crystal, symmetry, case, functional, remark, result
m-ZrO2, -, Ca replacing Zr neighboring Ca replacing Zr, HSE06, the host may rearrange around Ca_Zr–Ca_Zr(0); the host may rearrange around Ca_Zr(0), binding energy Eb for Ca(Zr)^{0} + Ca(Zr)^{0} -> (Ca(Zr)-Ca(Zr))^{0} (positive = bound) 0.28 eV
B1 MgO, -, Sc replacing Mg neighboring N replacing O, PBE0, -, binding energy Eb for N(O)^{+} + Sc(Mg)^{+} -> (N(O)-Sc(Mg))^{2+} (positive = bound) -0.60 eV; binding energy Eb for N(O)^{0} + Sc(Mg)^{+} -> (N(O)-Sc(Mg))^{+} (positive = bound) 0.06 eV; binding energy Eb for N(O)^{-} + Sc(Mg)^{+} -> (N(O)-Sc(Mg))^{0} (positive = bound) 1.00 eV
wurtzite GaN, -, In replacing Ga neighboring Be replacing Ga, r²SCAN, -, binding energy Eb for Be(Ga)^{-} + In(Ga)^{0} -> (Be(Ga)-In(Ga))^{-} (positive = bound) 0.07 eV
HfZrO4, Pc, "interstitial O next to interstitial O, an ordered alloy", HSE06, the host may rearrange around O_i–O_i(+4); O_i–O_i(+4) may not be converged; the host may rearrange around O_i(+2), binding energy Eb for O(i)^{2+} + O(i)^{2+} -> (O(i)-O(i))^{4+} (positive = bound) 0.20 eV